Computed values

PBEsol run on CsGaCdBr6 [P312] finished: volume of the conventional unit cell = 329.0 Å³, number of formula units Z = 1
vdW-DF-cx run on Zr2HfO6 [I4/mmm, No. 139] finished: volume of the conventional unit cell = 196.2 Å³, number of atoms in the cell = 18, volume per atom = 10.90 Å³
r²SCAN+rVV10 run on LaW2As5 [Pm, No. 6] finished: volume of the conventional unit cell (16 atoms) = 334.9 Å³
PBEsol run on Cs3Rb5O4 [R3m] finished: volume of the conventional unit cell (hexagonal axes) = 1165 Å³, number of formula units Z = 3
mBEEF run on VWGe [P4/nmm, No. 129] finished: volume of the conventional unit cell (6 atoms) = 89.21 Å³, volume per atom = 14.87 Å³
r2SCAN run on CdNi(CN)4 [I4/mmm, No. 139] finished: volume of the conventional unit cell = 382.6 Å³, number of atoms in the cell = 20
r²SCAN+U run on Rb2Cu3RhF12 [R-3m, No. 166] finished: volume of the conventional unit cell (hexagonal axes, Z = 3) = 840.2 Å³, volume per atom = 15.56 Å³
r2SCAN run on Ag7Cd [Fm-3m, No. 225] finished: volume of the conventional unit cell = 563.2 Å³, number of formula units Z = 4, volume per atom = 17.60 Å³
MACE-MPA-0 (machine-learned potential) run on RbScS2 [R-3m, No. 166] finished: volume of the conventional unit cell (hexagonal axes, 12 atoms) = 295.9 Å³, volume per atom = 24.66 Å³
HSE06 run on PbSnTe2 [Pmmm, No. 47] finished: volume of the conventional unit cell = 399.9 Å³, number of formula units Z = 3
r²SCAN+U run on CsTl2CeCl6 [P2_1/c, No. 14] finished: volume of the conventional unit cell = 722.4 Å³, number of formula units Z = 2
PET-OMAD-S (machine-learned potential) run on GePb2C2 [R3m, No. 160] finished: volume of the conventional unit cell (hexagonal axes) = 550.8 Å³, number of atoms in the cell = 30
rev-vdW-DF2 run on NaMgN [P4/nmm, No. 129] finished: volume of the conventional unit cell = 82.86 Å³, number of formula units Z = 2
r2SCAN run on bcc titanium finished: volume of the conventional unit cell (2 atoms) = 34.40 Å³
r²SCAN+D4 run on AgZn2GaS4 [I-42m, No. 121] finished: volume of the conventional unit cell = 324.1 Å³, number of formula units Z = 2, volume per atom = 20.25 Å³
r2SCAN run on MoNi4P [C2/m] finished: volume of the conventional unit cell (24 atoms) = 272.6 Å³